DFT (r2SCAN) predicts that silicon (Si) in P21/m, no. 11 has a second-order elastic constant C46 of 11.9 GPa.
DFT (r2SCAN) predicts that VMnGaC in P-3m1 has a second-order elastic constant C11 of 318 GPa, a second-order elastic constant C12 of 78.6 GPa, a second-order elastic constant C13 of 116 GPa, a second-order elastic constant C33 of 318 GPa, a second-order elastic constant C44 of 122 GPa and a second-order elastic constant C14 of -2.9 GPa.
DFT (r2SCAN) gives Mg2Pd4AuTe in R-3m, no. 166 (remark: elastically unstable) a second-order elastic constant C11 of 171 GPa, a second-order elastic constant C12 of 108 GPa, a second-order elastic constant C13 of 87.8 GPa, a second-order elastic constant C33 of 184 GPa, a second-order elastic constant C44 of 13.0 GPa and a second-order elastic constant C14 of -23.9 GPa.
DFT (r2SCAN) gives YbAuCd in Pnma, no. 62 a second-order elastic constant C11 of 92.6 GPa, a second-order elastic constant C12 of 62.9 GPa, a second-order elastic constant C13 of 43.5 GPa, a second-order elastic constant C22 of 90.6 GPa, a second-order elastic constant C23 of 62.2 GPa and a second-order elastic constant C33 of 117 GPa.
DFT (r2SCAN) predicts that Sr2MnPd3Sb4 in P-4m2, no. 115 has a second-order elastic constant C11 of 106 GPa, a second-order elastic constant C12 of 50.5 GPa, a second-order elastic constant C13 of 64.1 GPa, a second-order elastic constant C33 of 110 GPa and a second-order elastic constant C66 of 24.3 GPa.
DFT (r2SCAN) predicts that La2RuB10 in Pbam, no. 55 has a second-order elastic constant C11 of 381 GPa, a second-order elastic constant C12 of 132 GPa, a second-order elastic constant C13 of 51.0 GPa, a second-order elastic constant C22 of 380 GPa, a second-order elastic constant C23 of 53.1 GPa and a second-order elastic constant C33 of 443 GPa.
DFT (r2SCAN) predicts that Ca2MgPt2Al3 in Cm has a second-order elastic constant C44 of 66.6 GPa, a second-order elastic constant C55 of 29.3 GPa, a second-order elastic constant C66 of 34.4 GPa, a second-order elastic constant C15 of -1.4 GPa, a second-order elastic constant C25 of 0.9 GPa and a second-order elastic constant C35 of 0.1 GPa.
DFT (r2SCAN) predicts that Sc2Cu2Ga in P4/mbm has a second-order elastic constant C11 of 153 GPa, a second-order elastic constant C12 of 65.8 GPa, a second-order elastic constant C13 of 82.5 GPa, a second-order elastic constant C33 of 119 GPa, a second-order elastic constant C44 of 62.7 GPa and a second-order elastic constant C66 of 45.1 GPa.
DFT (r2SCAN) gives La3Y2In in P-1 a second-order elastic constant C24 of -0.5 GPa, a second-order elastic constant C25 of 1.4 GPa, a second-order elastic constant C26 of -3.5 GPa, a second-order elastic constant C34 of -3.2 GPa, a second-order elastic constant C35 of 0.1 GPa and a second-order elastic constant C36 of 1.7 GPa.
DFT (r2SCAN) gives Sr4Pd3P in Pmm2, no. 25 a second-order elastic constant C11 of 71.5 GPa, a second-order elastic constant C12 of 22.0 GPa, a second-order elastic constant C13 of 27.4 GPa, a second-order elastic constant C22 of 86.5 GPa, a second-order elastic constant C23 of 28.1 GPa and a second-order elastic constant C33 of 55.3 GPa.
DFT (r2SCAN) gives Zr3Ir2Sn3 in P-62m, no. 189 a second-order elastic constant C11 of 217 GPa, a second-order elastic constant C12 of 95.8 GPa, a second-order elastic constant C13 of 118 GPa, a second-order elastic constant C33 of 154 GPa and a second-order elastic constant C44 of 73.5 GPa.
r2SCAN+U gives CsMn2V2O7Cl in Pma2, no. 28 a second-order elastic constant C44 of 7.0 GPa, a second-order elastic constant C55 of 17.5 GPa and a second-order elastic constant C66 of 24.4 GPa.